Calculated properties

Q: What does r²SCAN give for Al₂SiTe (space group C2/m)?
A: The unit cell volume (Z = 4) is 424.5 Å³.

Task: estimate the PET-OMat-S (machine-learned potential) result for Nb₄Al₂CN (space group P-31m).
Answer: unit cell volume 352.1 Å³ and number of atoms in the cell 24

Q: What does rVV10 give for Hf₃TiSe₅Te₃ (space group P3m1)?
A: The unit cell volume (12 atoms) is 323.8 Å³.

Q: What does r²SCAN give for LiAgMgZn₃Al₂O₈ (space group P2)?
A: The cell volume V (16 atoms) is 185.6 Å³.

Task: estimate the N12 result for Pd2PtAu (space group P4/mmm).
Answer: unit cell volume (Z = 1) 61.89 Å³

Q: What does MACE-MPA-0 (machine-learned potential) give for ordered Sr₀.₈Ba₀.₂Te (space group I4/mmm)?
A: The volume of the conventional unit cell is 784.8 Å³ and the number of atoms in the cell is 20.

Task: estimate the GGA-PBEsol result for YSc₂In₃Se₆ (space group C2/m) (remark: doubtful: it relaxed to a cell whose proportions differ from the given one's by over 8%).
Answer: unit-cell volume (24 atoms) 604.8 Å³

Task: estimate the GGA-PBE result for RuPd (space group R-3m).
Answer: cell volume (hexagonal axes) 86.68 Å³, number of formula units Z 3 and volume per atom 14.45 Å³

Q: What does r2SCAN+rVV10 give for CsAlTa₄Te₄ (space group P4/m)?
A: The cell volume V (Z = 4) is 1192 Å³.

Task: estimate the revTPSS result for ScCu2 (space group I4/mmm).
Answer: volume of the conventional unit cell 87.42 Å³, number of formula units Z 2 and volume per atom 14.57 Å³

Q: What does PET-OMat-S (machine-learned potential) give for Nb₄Co₃Ni₃Al₂ (space group Pm)?
A: The cell volume is 160.8 Å³ and the number of atoms in the cell is 12.

Q: What does SevenNet-l3i5 (machine-learned potential) give for Ru₂RhCoAl₄ (space group P4/mmm)?
A: The unit cell volume is 104.9 Å³ and the number of formula units Z is 1.

Q: What does r²SCAN give for Ba₂CaSeO₆ (space group Fm-3m)?
A: The unit-cell volume (40 atoms) is 552.0 Å³.

Task: estimate the PET-OMat-S (machine-learned potential) result for MnCoPdNi (space group Pmmm).
Answer: cell volume V (Z = 1) 50.09 Å³

Task: estimate the HSE06+D3 result for C₆H₆N₂O₂ (space group Pna2₁).
Answer: unit cell volume (64 atoms) 588.9 Å³

Task: estimate the r²SCAN result for Li4Cl3Br (space group Pm-3m).
Answer: volume of the conventional unit cell 141.8 Å³ and number of formula units Z 1